DFT results

When LaYMg14 (P-6m2) is calculated with DFT (r2SCAN), the shortest Mg–Mg bond length is 3.17 angstrom, the shortest Y–Mg distance is 3.23 angstrom and the shortest La–Mg distance is 3.29 angstrom.

When HfNbFe3Rh (P63mc) is calculated with r²SCAN+DMFT at 600 K with a fixed double counting, the proportion of states on the magnetic ions at the poorer edge of the DMFT band gap, defined as 0 if the gap is absent or set by a broad band is 0.00 %.

When TlCu2MnS4 (I-42m) is calculated with DFT (r2SCAN), the volume per atom is 20.5 Å3/atom.

We ran hybrid DFT (HSE06) on CdBeSe2 (P-4m2) and found that its calculated Eg is 2.47 eV.

When VPd2 (Immm) is calculated with rSCAN, the mean density of states in a window of roughly ±0.4 eV centred on EF is 0.805 states/eV per atom.

We ran HSE06 + SOC on electron carriers in Y4Te3S4 (C2/m) and found that its maximum S²σ/τ at room temperature is 38 ×10¹⁰ W/(m K² s), its maximum S²σ/τ at 600 K is 69 ×10¹⁰ W/(m K² s) and its maximum S²σ/τ at 900 K is 85 ×10¹⁰ W/(m K² s).

We ran AM05 on NbMoN2 (Pmc21) and found that its volume per atom is 10.3 Å3/atom.

We ran HSE06 + SOC on holes in InSnTe (R-3m) and found that its maximum S²σ/τ at room temperature is 3.8 ×10¹⁰ W/(m K² s), its maximum S²σ/τ at 600 K is 9.9 ×10¹⁰ W/(m K² s) and its maximum S²σ/τ at 900 K is 16 ×10¹⁰ W/(m K² s).

We ran r²SCAN+rVV10 on SrCa3Ni (P-1) and found that its Vzz(Sr) is -3.75 ×10²¹ V/m², its η of the EFG at Sr is 0.32, its magnitude of e²qQ/h at the Sr site is 27.7 MHz, its highest zero-field quadrupole resonance frequency of the Sr nuclei is 4.58 MHz, its Vzz(Ni) is -1.52 ×10²¹ V/m² and its η of the EFG at Ni is 0.86.

When O replacing N (O_N) (site 2 of 3) in YWN3 (Pm) (on 1 of 21 sublattice sites) is calculated with hybrid DFT (HSE06), the calculated largest gap near EF is 0.990 eV and the calculated highest occupied to lowest unoccupied eigenvalue gap is 0.000 eV.

We ran DFT (PBEsol) on LaAgZnAl2 (Imm2) and found that its polycrystalline longitudinal elastic wave velocity vl is 4.795 km/s, its polycrystalline shear wave velocity is 2.653 km/s and its Debye temperature derived from elastic moduli is 323.2 K.

When ScHf2Zn6 (P6/mmm) is calculated with DFT (r2SCAN), the Bader volume averaged over Sc sites is 11.7 Å^3, the Bader volume averaged over Hf sites is 15.8 Å^3 and the Bader volume averaged over Zn sites is 17.8 Å^3.